First-principles data

[vdW-DF-cx] orthorhombic GaHgVZn (space group Pmma) (remark: doubtful: it includes the strain energy of another functional's geometry): total energy with respect to the Pmmm-ordered phase = 7.804 meV atom⁻¹